Computed values

## orthorhombic Ni₂FeBa₂N₂(001) surface (Cmce), Fe termination above Ba and, on the other side, Ba termination above N
r²SCAN results
mean surface energy: 0.87 J/m²
mean tensile surface stress averaged over directions: 1.6 N/m

## tetragonal Ga₈CoY₂(001) surface (P4/mmm), 2 Ga termination above YGa and, on the other side, YGa termination above 2 Ga
r²SCAN results
mean surface energy: 0.81 J/m²
mean tensile surface stress averaged over directions: 1.8 N/m

## tetragonal AuAg₃Y₄(001) surface (P4/mmm), Y termination above Au and, on the other side, Ag termination above Y, Ag, Y and Ag
r²SCAN results
mean surface energy: 1.23 J/m²
mean tensile surface stress averaged over directions: 0.5 N/m

## hexagonal Al₃Ni₂Tm(112̄0) surface (P6/mmm), a half-occupied layer of Al termination above Al and, on the other side, a half-occupied layer of Al termination above Tm₃Ni₂Al
r²SCAN results
mean surface energy: 1.82 J/m²
mean tensile surface stress averaged over directions: 1.7 N/m

## Ti3GaN (Cmcm), (001) surface, ending in TiGa over Ti and, on the other side, ending in Ti over N
r²SCAN results
mean surface energy: 2.25 J/m²
mean tensile surface stress averaged over directions: 3.1 N/m

## hexagonal GaRhZr(112̄0) surface (P6̄2m), a half-occupied layer of Ga termination above 2 Ga and, on the other side, a half-occupied layer of Ga termination above 2 Zr
r²SCAN results
mean surface energy: 1.92 J/m²
mean tensile surface stress averaged over directions: 1.2 N/m

## tetragonal ordered Mg₀.₂Hg₀.₈Te(001) surface (I4̄m2), a half-occupied layer of Hg termination above Te, Hg, Te, Hg, Te and Hg and, on the other side, a half-occupied layer of Hg termination above Te and Mg
r2SCAN+rVV10 results
mean surface energy: 0.24 J/m²
mean tensile surface stress averaged over directions: 0.3 N/m

## monoclinic Bi₄In₃Ca(201̄) surface (C2/m), In termination above Bi and, on the other side, Bi termination above In
r2SCAN+rVV10 results
mean surface energy: 0.52 J/m²
mean tensile surface stress averaged over directions: 0.8 N/m

## Y12Ni6Sn (Im-3), (110) surface, ending in Sn over YNi and, on the other side, ending in YNi over 2 Y
r²SCAN results
mean surface energy: 1.16 J/m²
mean tensile surface stress averaged over directions: 0.4 N/m

## monoclinic Zr₂CoS₄(100) surface (Cm), Co termination above Co and 4 S and, on the other side, 4 S termination above 4 Zr, 4 S and Co
r²SCAN results
mean surface energy: 0.32 J/m²
mean tensile surface stress averaged over directions: -0.2 N/m

## trigonal Mo₆TlO₁₇(101̄1) surface (P3̄m1), O termination above O (out of 4 O), Mo, 3 O (out of 4 O), Mo, 2 O and Mo and, on the other side, O termination above O (out of 4 O), O, Mo, 3 O (out of 4 O), Mo, 2 O and Mo
r²SCAN results
mean surface energy: 0.81 J/m²
mean tensile surface stress averaged over directions: 0.4 N/m

## orthorhombic BeCdS₂(100) surface (Pmc2₁), BeS termination above CdS and, on the other side, CdS termination above BeS
r²SCAN results
mean surface energy: 0.40 J/m²
mean tensile surface stress averaged over directions: 0.4 N/m